Calculated properties

- Co3Ir7 in C2/m: DFT (r2SCAN) elastic constant (C44) 215 GPa, elastic constant (C55) 139 GPa, elastic constant (C66) 216 GPa, elastic constant (C15) 37.9 GPa, elastic constant (C25) 4.2 GPa, elastic constant (C35) -41.1 GPa
- Hf3SnO8 in P-43m: DFT (PBEsol) lowest optical phonon at the zone centre (negative if imaginary) 115.2 cm⁻¹, mean lattice thermal conductivity at 300 K 4.101 W/(m K), mean lattice thermal conductivity at 300 K with a single isotope of each element 4.109 W/(m K)
- La4Ni3Bi8 in P-4m2: r2SCAN+rVV10 interband ε2 (3 eV) 12, interband ε2 (5 eV) 9.1
- IrF3(0001) grown on rhombohedral Al2O3(0001): r2SCAN+rVV10 with HSE06 band edges valence offset (film less substrate) 0.890 eV, conduction offset (film less substrate) -4.08 eV
- brownmillerite-type Ca2MnAlO5: r2SCAN+U net magnetic moment 0.44 μB per atom
- ZrTiVMn2Ni in Cm, double counting: fixed, bands: r2scan, kelvin: 600: r2SCAN+DMFT at 600 K with a fixed double counting, paramagnetic paramagnet's gap by DMFT 0.0 eV, mass enhancement by DMFT 1.45, electronic heat capacity coefficient γ by DMFT, per formula unit 23.4 mJ/(mol K²), paramagnet's largest lasting local moment along one axis by DMFT 0.62 μB, largest instantaneous local moment along one axis by DMFT 2.14 μB
- Y2Mg3UN6 in C2/m: hybrid DFT (HSE06) calculated least direct gap 2.65 eV, calculated band gap with spin-orbit coupling 2.51 eV, calculated least direct gap with spin-orbit coupling 2.51 eV
- BiSbTe3 in P2/m, at 300 K: r2SCAN+rVV10 median free path (heat carriers) 31 nm, median speed (heat carriers) 1.3 km/s, median lifetime (heat carriers) 21 ps
- NiRh3Pt4 in I4/mmm: DFT (r2SCAN) site moments (Ni) 1.07 μB, site moments (Pt) 0.34 μB
- zinc silicate phase IV: DFT (r2SCAN) field gradient Vzz (Si) 0.81 ×10²¹ V/m², field gradient's asymmetry (Si) 0.40
- SrMn2Sb2 in P-3m1, at 300 K: r2SCAN+rVV10 frequency below which heat is carried (50%) 50 cm-1, frequency below which heat is carried (90%) 96 cm-1
- Sc2CCl2 in R-3m: r2SCAN+rVV10 barrier to sliding 1.03 meV/Å², barrier to sliding, at the harder gap if there are two 1.03 meV/Å²
- BaCaCdSb2 in Cmc21: hybrid DFT (HSE06) calculated smallest direct gap 1.086 eV
- CuInAl4S8 in R3m: DFT (r2SCAN) gap slope with pressure 10.2 meV/GPa, calculated gap slope with log volume -0.94 eV, calculated least direct gap slope with log volume -0.90 eV, hydrostatic bulk modulus 91.8 GPa
- Fe2VO5 in C2/c: r2SCAN+U largest altermagnetic splitting 0.45 eV, mean altermagnetic splitting 0.165 eV, lead of the best altermagnetic order over the best other 19.5 meV per magnetic atom
- CH3N5OZn in Pbcm, (100) surface, terminated by H over O, from the bulk band edges: r2SCAN+rVV10 surface electron affinity 1.29 eV